Q: What does hybrid DFT (HSE06) give for Re at the W position neighboring H at an interstitial site (Re_W–H_i) in 2H-tungsten disulfide?
A: The (0/2+) level's depth below the conduction band minimum is 1.27 eV.

Q: What does hybrid DFT (HSE06) give for In at the Cd position (In_Cd) in Ag2CdSiSe4 (I-42m)?
A: The (0/1+) level's depth below the conduction band minimum is 0.02 eV.

Q: What does r²SCAN with HSE06 band edges give for Y on As's site in zircon-type YAsO4 (I41/amd)?
A: The (3+/4+) level's depth below the conduction band minimum is 5.99 eV, the (2+/3+) level relative to the valence band maximum is 0.98 eV, the (2+/3+) level's depth below the conduction band minimum is 5.13 eV, the (1+/2+) level relative to the valence band maximum is 1.03 eV and the (1+/2+) level's depth below the conduction band minimum is 5.08 eV.

Task: estimate the r²SCAN with HSE06 band edges result for F at the O position (F_O) in indium gallium zinc oxide (R3m) (site 3a at 0 0 0.36) (remark: further charges may be stable).
Answer: (0/1+) level's depth below the conduction band minimum 0.03 eV

Task: estimate the r²SCAN+rVV10 with HSE06 band edges result for F at the O position (F_O) in Sr4As2O (I4/mmm) (remark: further charges may be stable).
Answer: (0/1+) level's depth below the conduction band minimum 0.01 eV

Task: estimate the hybrid DFT (HSE06) result for a missing Hf atom (v_Hf) in Hf2TeS6 (C2/m).
Answer: (0/4+) level's depth below the conduction band minimum 1.10 eV, (4−/0) level relative to the valence band maximum 1.36 eV and (4−/0) level's depth below the conduction band minimum 0.39 eV

Q: What does r²SCAN with HSE06 band edges give for S at the O position (S_O) in alpha-zinc metaphosphate (C2/c) (site 8f at 0.12 0.07 0.66) (remark: further charges may be stable)?
A: The (2+/3+) level's depth below the conduction band minimum is 7.07 eV, the (1+/2+) level relative to the valence band maximum is 1.37 eV, the (1+/2+) level's depth below the conduction band minimum is 5.71 eV, the (0/1+) level relative to the valence band maximum is 1.68 eV and the (0/1+) level's depth below the conduction band minimum is 5.40 eV.

Task: estimate the r²SCAN with HSE06 band edges result for F at the O position (F_O) in La3ONS2 (C2/m) (remark: further charges may be stable).
Answer: (0/1+) level's depth below the conduction band minimum 0.04 eV

Task: estimate the r²SCAN with HSE06 band edges result for N at the O position (N_O) in calcium metagermanate wollastonite (site 2i at 0.26 0.32 0.27).
Answer: (2+/3+) level's depth below the conduction band minimum 5.07 eV, (1−/0) level relative to the valence band maximum 2.82 eV and (1−/0) level's depth below the conduction band minimum 2.60 eV

Task: estimate the r²SCAN with HSE06 band edges result for interstitial H in bixbyite In2O3 (Ia-3).
Answer: (0/1+) level's depth below the conduction band minimum 0.03 eV

Task: estimate the DD-RSH-CAM result for Sb on Si's site in 3C-SiC (F-43m) (remark: further charges may be stable).
Answer: (0/1+) level's depth below the conduction band minimum 0.04 eV

Q: What does r²SCAN with HSE06 band edges give for Zr at the Y position (Zr_Y) in M-yttrium tantalate?
A: The (0/1+) level's depth below the conduction band minimum is 0.99 eV.

Task: estimate the r²SCAN with HSE06 band edges result for a native O interstitial (O_i) in scheelite-type strontium chromate (remark: further charges may be stable).
Answer: (0/2+) level's depth below the conduction band minimum 2.46 eV, (2−/0) level relative to the valence band maximum 3.30 eV and (2−/0) level's depth below the conduction band minimum 0.55 eV

Q: What does r²SCAN with HSE06 band edges give for H at an interstitial site (H_i) in BaV8O21 (P-1)?
A: The (0/1+) level's depth below the conduction band minimum is 0.05 eV.

Q: What does r²SCAN with HSE06 band edges give for a native Y interstitial (Y_i) in strontium yttrium oxide (Fd-3m) (remark: further charges may be stable)?
A: The (2+/3+) level's depth below the conduction band minimum is 1.03 eV, the (1+/2+) level relative to the valence band maximum is 4.98 eV and the (1+/2+) level's depth below the conduction band minimum is 0.29 eV.

Q: What does r²SCAN with HSE06 band edges give for O at the F position (O_F) in lithium hexafluorohafnate (P-31m)?
A: The (1+/2+) level's depth below the conduction band minimum is 8.85 eV, the (0/1+) level relative to the valence band maximum is 2.29 eV, the (0/1+) level's depth below the conduction band minimum is 7.62 eV, the (1−/0) level relative to the valence band maximum is 4.44 eV and the (1−/0) level's depth below the conduction band minimum is 5.46 eV.

Q: What does hybrid DFT (HSE06) give for a missing Ba atom (v_Ba) in BABF (P-62c) (remark: further charges may be stable)?
A: The (1+/2+) level's depth below the conduction band minimum is 7.83 eV, the (2−/1+) level relative to the valence band maximum is 1.32 eV and the (2−/1+) level's depth below the conduction band minimum is 6.98 eV.

Task: estimate the r²SCAN with HSE06 band edges result for Li at the Hf position (Li_Hf) in hafnium oxide (Pca2_1).
Answer: (0/1+) level's depth below the conduction band minimum 5.28 eV, (1−/0) level relative to the valence band maximum 0.98 eV, (1−/0) level's depth below the conduction band minimum 5.11 eV, (3−/1−) level relative to the valence band maximum 1.56 eV and (3−/1−) level's depth below the conduction band minimum 4.52 eV

Task: estimate the r²SCAN with HSE06 band edges result for Ca on Rb's site in RbOH·H2O (Cmc21).
Answer: (0/1+) level's depth below the conduction band minimum 0.15 eV

Q: What does r²SCAN with HSE06 band edges give for N at the O position (N_O) in indium niobate (C2/m) (site 4i at 0.25 0 0.65)?
A: The (2+/3+) level's depth below the conduction band minimum is 4.01 eV.

Task: estimate the r²SCAN with HSE06 band edges result for Sn at the Tl position (Sn_Tl) in KTlO2 (R-3m) (remark: further charges may be stable).
Answer: (0/1+) level's depth below the conduction band minimum 0.03 eV

Q: What does r²SCAN with HSE06 band edges give for Cu at an interstitial site (Cu_i) in cerussite (lead carbonate) (Pnma)?
A: The (2+/3+) level's depth below the conduction band minimum is 4.39 eV, the (1+/2+) level relative to the valence band maximum is 1.47 eV, the (1+/2+) level's depth below the conduction band minimum is 3.16 eV, the (1−/1+) level relative to the valence band maximum is 3.92 eV and the (1−/1+) level's depth below the conduction band minimum is 0.71 eV.